First-principles data

crystal	space group	functional	result
Sr2YSnO6	P21/c, #14	r²SCAN	E above hull 89 meV/atom; cohesive energy (E_coh) 5.54 eV per atom; electronic density of states at the Fermi level N(E_F) 0.54 per eV per atom; band value of the electronic specific heat coefficient 12.6 mJ/(mol K²); mass per unit volume 5.48 g/cc; ΔH_f (incl. SOC) -2.736 eV per atom
Y2Pt3Ga5	Cmc21, #36	r²SCAN	E above hull 3 meV/atom; cohesive energy (E_coh) 4.92 eV per atom; electronic density of states at the Fermi level N(E_F) 0.40 per eV per atom; band value of the electronic specific heat coefficient 9.5 mJ/(mol K²); mass per unit volume 10.29 g/cc; ΔH_f (incl. SOC) -0.962 eV per atom
MnRh4Ge2	R-3m	r²SCAN	E above hull 6 meV/atom; cohesive energy (E_coh) 5.21 eV per atom; electronic density of states at the Fermi level N(E_F) 0.32 per eV per atom; band value of the electronic specific heat coefficient 5.25 mJ/(mol K²); mass per unit volume 10 g/cc
Sc4Si3	I-43d, #220	r²SCAN	E above hull 63 meV/atom; cohesive energy (E_coh) 5.07 eV per atom; electronic density of states at the Fermi level N(E_F) 0.13 per eV per atom; band value of the electronic specific heat coefficient 2.17 mJ/(mol K²); mass per unit volume 3.19 g/cc
La3Pt5Si	Imma, #74	r²SCAN	E above hull 16 meV/atom; cohesive energy (E_coh) 6.19 eV per atom; electronic density of states at the Fermi level N(E_F) 0.48 per eV per atom; band value of the electronic specific heat coefficient 10.08 mJ/(mol K²); mass per unit volume 12.52 g/cc; ΔH_f (incl. SOC) -1.164 eV per atom
RhCu2Sn4	R-3m, #166	r²SCAN	E above hull 79 meV/atom; cohesive energy (E_coh) 3.85 eV per atom; electronic density of states at the Fermi level N(E_F) 0.37 per eV per atom; band value of the electronic specific heat coefficient 6.02 mJ/(mol K²); mass per unit volume 8.34 g/cc; ΔH_f (incl. SOC) -0.093 eV per atom
Ti3Ni2Rh2As4	Pm, #6	r²SCAN	E above hull 69 meV/atom; cohesive energy (E_coh) 4.93 eV per atom; electronic density of states at the Fermi level N(E_F) 0.71 per eV per atom; band value of the electronic specific heat coefficient 18.5 mJ/(mol K²); mass per unit volume 7.58 g/cc
Ba2Al3	Immm, #71	r²SCAN	E above hull 97 meV/atom; cohesive energy (E_coh) 3.17 eV per atom; electronic density of states at the Fermi level N(E_F) 0.59 per eV per atom; band value of the electronic specific heat coefficient 6.95 mJ/(mol K²); mass per unit volume 3.93 g/cc